{"formula": "Th5GeS4", "sg": "No. 71", "xc": "r2SCAN meta-GGA", "enthalpy of formation [eV per atom]": -1.8}
{"formula": "Ba3P2Se8", "sg": "No. 14", "case": "Na_Ba center, at (0.42, 0.52, 0.33) on a 4e lattice site", "xc": "r2SCAN+rVV10 with HSE06 band edges", "unpaired electron number in the q = +1 state": 0.00, "unpaired electron number in the q = 0 state": 1, "unpaired electron number in the q = -1 state": 0.00}
{"formula": "Cu3PSe2S2", "sg": "No. 31", "case": "As_S center", "xc": "r2SCAN with HSE06 band edges", "(1-/0) thermodynamic transition level above the valence band edge [eV]": 0.15, "(1-/0) thermodynamic transition level below the conduction band edge [eV]": 1.42}
{"formula": "Ca5P3F", "sg": "P63/mcm", "case": "(10-10) surface, ending in P over Ca", "xc": "r2SCAN meta-GGA", "bulk CBM minus lowest unoccupied surface-state energy [eV]": 0.43, "direction-averaged surface stress (tensile positive) [N/m]": -0.6}
{"formula": "Zr5Ga2Bi", "sg": "I4/mcm", "xc": "r2SCAN meta-GGA", "reflectivity at 450 nm [%]": 42, "reflectivity at 550 nm [%]": 42, "reflectivity at 633 nm [%]": 45, "reflectivity at 650 nm [%]": 46}
{"formula": "InLa5Se8", "sg": "No. 82", "xc": "r2SCAN and r2SCAN+rVV10", "static dielectric constant": 25}
{"formula": "ordered In0.8Ga0.2As0.6Sb0.4", "sg": "No. 44", "case": "+1.5% equibiaxial strain in (010)", "xc": "r2SCAN meta-GGA", "DOS within ~0.2 eV of EF [states/eV per atom]": 0.526, "E_strain [meV/atom]": 4.719, "average in-plane stress (tensile positive) [GPa]": 1.958}
{"formula": "melt-quenched amorphous Si-La-O (cation ratio Si:La = 63:37)", "xc": "r2SCAN+rVV10", "remark": "a learned potential made the glass; this method failed its lab check; its conductivities tend to be low", "kAF (T = 300 K) [W/(m·K)]": 0.616, "coefficient of thermal diffusivity at 300 K [mm²/s]": 0.314}
{"formula": "Hf3Si2", "sg": "No. 127", "case": "spin-orbit: if heavy", "xc": "Eliashberg theory (on r2SCAN's linear response, with PBEsol's spin-orbit correction)", "r2SCAN superconducting coherence length in the clean limit, including any spin-orbit correction [nm]": 1190, "λ × mean-squared phonon energy from r2SCAN (SOC correction included, if any) [meV²]": 225}
{"formula": "Ga6RuCo5", "sg": "No. 65", "xc": "r2SCAN meta-GGA", "EFG Vzz (Ru) [×10²¹ V/m²]": -1.14, "electric field gradient asymmetry η at the ruthenium nucleus": 0.00, "absolute value of eQV_zz/h at the ruthenium nucleus [MHz]": 12.7, "frequency of the uppermost Ru NQR line [MHz]": 3.80}
{"formula": "SnPb4S3Se2", "sg": "No. 44", "case": "-3% biaxial strain parallel to (100), zero out-of-plane strain", "xc": "r2SCAN meta-GGA", "mean distance to the closest neighbouring atom [Å]": 2.916, "minimum first-shell coordination distance d_min of Se [Å]": 2.928, "longest center-to-vertex distance in the Se coordination polyhedron [Å]": 3.038}
{"formula": "PtCaRa2O6", "sg": "No. 225", "xc": "HSE06 hybrid DFT", "DOS within ~0.4 eV of EF [states/eV per atom]": 0.614}
{"formula": "C5H4CaN2O5", "sg": "No. 14", "xc": "r2SCAN+rVV10", "electron DOS mass mde [m0]": 4.9, "effective DOS Nc (T = 300 K) [cm⁻³]": 2.7e+20, "gap to the next-higher conduction band [eV]": 0.03, "mh* [m0]": 2.5, "valence-band density-of-states effective mass [m0]": 4.3, "NV (300 K) [cm⁻³]": 2.2e+20}
{"formula": "beta-CdP2", "case": "Si_P center, Wyckoff site 8b, x = 0.19, y = 0.71, z = 0.43", "xc": "DD-RSH-CAM", "(0/1+) thermodynamic transition level above the valence band edge [eV]": 0.28, "(0/1+) thermodynamic transition level below the conduction band edge [eV]": 1.92, "(1-/0) thermodynamic transition level above the valence band edge [eV]": 0.82, "(1-/0) thermodynamic transition level below the conduction band edge [eV]": 1.38}
{"formula": "Bi2RuSc3Y3", "sg": "No. 189", "xc": "r2SCAN+rVV10", "ρ_calc [g cm⁻³]": 6.70}
{"formula": "Fm-3m Rb2Se(110) on P-4m2 Ga2AsP(100) [zincblende (110)]", "xc": "r2SCAN+rVV10", "work of interfacial separation [J m-2]": 0.68, "shortest interatomic distance across the interface [Å]": 2.46, "interface dipole potential step ΔV [eV]": -2.71}